Simulation summary

Y4Co7Sn6 intermetallic (Im-3m, cubic) was studied in r2SCAN, where its 5p orbital population per Sn atom (occupied states) equals 3.0 and its Sn 5p-band center vs. EF (occupied states) equals -2.91 eV.